Calculated properties

crystal & symmetry & system & theory & volume [Å^3/atom] \\
\hline
Zr5Ga & No. 189 & - & r2SCAN & 21.9 \\
PtIn4Ga & No. 141 & - & r2SCAN & 23.0 \\
SrCa5P3At3 & No. 8 & at a pressure of 6 GPa & r2SCAN & 27.8 \\
NaSrZnBi & No. 216 & - & r2SCAN & 29.7 \\